weberite-type Gd3NbO7 (Cmcm) by r2SCAN meta-GGA → cell volume 600.6 Å³, number of formula units Z 4
SZn (P63mc) by DFT (PBEsol) → cell volume (Z = 16) 615.4 Å³
Ag2HgS3SeSi (Pc) by r2SCAN meta-GGA → conventional cell volume 370.7 Å³, number of atoms in the cell 16, volume per atom 23.17 Å³
AsGePZn (I212121) by r2SCAN meta-GGA → volume of the unit cell (Z = 4) 338.6 Å³, volume per atom 21.16 Å³
ClGaHgS2 (Pmn21) by r²SCAN+rVV10 → volume of the unit cell 244.9 Å³, number of formula units Z 2, volume per atom 24.49 Å³
Ag7Cu (P4/mmm) by DFT (PBEsol) → volume of the conventional unit cell 128.0 Å³, number of formula units Z 1
ScSi (P21/m) by MACE-MPA-0 (machine-learned potential) → unit cell volume (Z = 2) 72.08 Å³
ordered SnSb0.5As1.5 (Imm2) by r²SCAN+rVV10 → unit cell volume (12 atoms) 287.6 Å³, volume per atom 23.97 Å³
Bi4Te5 (C2/m) by r²SCAN+rVV10 → unit-cell volume 629.1 Å³, number of atoms in the cell 18
La2MgZrS6 (P21/c) by r²SCAN+rVV10 → unit cell volume (Z = 2) 451.6 Å³
ScSe2Y (R-3m) by r²SCAN+rVV10 → conventional cell volume (hexagonal axes) 262.3 Å³, number of formula units Z 3, volume per atom 21.86 Å³
BiGaN2 (P3m1) by DFT (PBE) → cell volume V (Z = 1) 67.68 Å³
Ba2BeN2 (I4/mmm) by DFT-LDA → unit cell volume 193.8 Å³, number of formula units Z 2
Nb4NiRu5 (C2/m) by DFT (PBEsol) → cell volume V 296.4 Å³, number of formula units Z 2
AlSbTe4Zn4 (I-4) by r2SCAN meta-GGA → conventional cell volume (20 atoms) 578.2 Å³
C2Nb2Zr (R3m) by r2SCAN meta-GGA → cell volume (hexagonal axes) 206.4 Å³, number of formula units Z 3